La4ZnTe3 (space group Cmmm) by r2SCAN+rVV10, harmonic, at constant volume => r2SCAN harmonic phonon heat capacity at 298 K 195.2 J/(mol K)
Cd4Te3Se (space group P-43m) by r2SCAN+rVV10, harmonic, at constant volume => r2SCAN harmonic phonon heat capacity at 298 K 194.4 J/(mol K)
Sr2MgRuSi2 (space group P4/nmm, tetragonal) by r2SCAN, harmonic, at constant volume => r2SCAN harmonic phonon heat capacity at 298 K 138.0 J/(mol K)
BaLa2SnTe2 (space group P-3m1, trigonal) by r2SCAN, harmonic, at constant volume => r2SCAN harmonic phonon heat capacity at 298 K 147.0 J/(mol K)
Mg2SeS (space group R-3m, rhombohedral) by r2SCAN, harmonic, at constant volume => r2SCAN harmonic phonon heat capacity at 298 K 92.0 J/(mol K)
SiO2 (space group Ia-3d, cubic) by r2SCAN, harmonic, at constant volume => r2SCAN harmonic phonon heat capacity at 298 K 44.1 J/(mol K); vs expt.: SiO2 (alpha, P3121): heat capacity = 44.43 J/(mol K) (298 K)
NaAgZn4Sc2O8 (space group R-3m) by r2SCAN, harmonic, at constant volume => r2SCAN harmonic phonon heat capacity at 298 K 320 J/(mol K)
CdZnTe2 (space group I-42d, tetragonal) by r2SCAN+rVV10, harmonic, at constant volume => r2SCAN harmonic phonon heat capacity at 298 K 96.8 J/(mol K)
ScMg2Sn (space group P4/mmm) by r2SCAN, harmonic, at constant volume => r2SCAN harmonic phonon heat capacity at 298 K 93.2 J/(mol K)
CaIn7 (space group Fm-3m, cubic) by r2SCAN, harmonic, at constant volume => r2SCAN harmonic phonon heat capacity at 298 K 196.8 J/(mol K)
TlIn2F7 (space group C2/m, monoclinic) by r2SCAN+rVV10, harmonic, at constant volume => r2SCAN harmonic phonon heat capacity at 298 K 217 J/(mol K)
In2AlN3 (space group Cmc21, orthorhombic) by r2SCAN, harmonic, at constant volume => r2SCAN harmonic phonon heat capacity at 298 K 108.0 J/(mol K)
Cu8Ge3 (space group P21/m) by r2SCAN+rVV10, harmonic, at constant volume => r2SCAN harmonic phonon heat capacity at 298 K 262 J/(mol K)
tetragonal rutile SnO2 by r2SCAN, harmonic, at constant volume => r2SCAN harmonic phonon heat capacity at 298 K 55.2 J/(mol K); vs expt.: heat capacity = 52.8 J/(mol K) (cassiterite)
BaPbSi2O6 (space group Cmcm) by r2SCAN, harmonic, at constant volume => r2SCAN harmonic phonon heat capacity at 298 K 177 J/(mol K)
AgIn2SbTe2 (space group I-4m2, tetragonal) by r2SCAN, harmonic, at constant volume => r2SCAN harmonic phonon heat capacity at 298 K 145.8 J/(mol K)
Zr2Si (space group I4/mcm, tetragonal) by r2SCAN, harmonic, at constant volume => r2SCAN harmonic phonon heat capacity at 298 K 68.1 J/(mol K)
B20 PdGa by r2SCAN, harmonic, at constant volume => r2SCAN harmonic phonon heat capacity at 298 K 47.8 J/(mol K)
LuBiO2 (space group R-3m, rhombohedral) by r2SCAN, harmonic, at constant volume => r2SCAN harmonic phonon heat capacity at 298 K 86.8 J/(mol K)
BaAgO2 (space group P4/mmm, tetragonal) by r2SCAN, harmonic, at constant volume => r2SCAN harmonic phonon heat capacity at 298 K 90.4 J/(mol K)
KAu2Cd3 (space group P6/mmm) by r2SCAN, harmonic, at constant volume => r2SCAN harmonic phonon heat capacity at 298 K 147.0 J/(mol K)
ScAsS (space group P21/m, monoclinic) by r2SCAN, harmonic, at constant volume => r2SCAN harmonic phonon heat capacity at 298 K 69.0 J/(mol K)
Cs2Ba2SbP (space group Cmm2, orthorhombic), element: Ba by r2SCAN+rVV10, harmonic, at constant volume => r2SCAN harmonic phonon heat capacity at 298 K 147.0 J/(mol K)
InAl4N5 (space group Cmc21, orthorhombic) by r2SCAN+rVV10, harmonic, at constant volume => r2SCAN harmonic phonon heat capacity at 298 K 158 J/(mol K)